First-principles data

Crystal & Symmetry & Theory & Result \\
\hline
AcNiTcO$_6$ & P312 & r2SCAN+U & magnetisation 0.19 T \\
hexagonal Cs3UF8 & P6_3mc, hexagonal & r2SCAN+U & magnetisation 0.046 T \\
Li$_2$PaPuCl$_8$ & P$\bar{1}$ & r2SCAN+rVV10 & magnetisation 0.25 T; spin polarisation at Fermi level 100 % \\
CaMnRhSi2 & I-4m2 & r2SCAN & magnetisation 0.39 T; spin polarisation at Fermi level 17 % \\
HfNi$_8$ & I4/mmm & r2SCAN & magnetisation 0.39 T; spin polarisation at Fermi level -70 % \\
CuRu$_2$O$_6$ & P321 & r2SCAN & magnetisation 0.14 T; spin polarisation at Fermi level -48 % \\
Mo$_2$Ni$_8$Pd & C2/m & r2SCAN & magnetisation 0.34 T; spin polarisation at Fermi level -44 % \\
MgTiW(PO$_4$)$_3$ & Cc & r2SCAN+U & magnetisation 0.052 T \\
TlAgMnBr5 & C2/c & r2SCAN+U+rVV10 & magnetisation 0.19 T; spin polarisation at Fermi level 94 % \\
Ni$_5$Sn & C2/m & r2SCAN & magnetisation 0.28 T; spin polarisation at Fermi level -61 % \\
CsBaPuBr$_6$ & P$\bar{3}$1c & r2SCAN+U & magnetisation 0.14 T \\
LaMg$_2$Co$_9$ & R$\bar{3}$m & r2SCAN & magnetisation 0.98 T; spin polarisation at Fermi level -64 % \\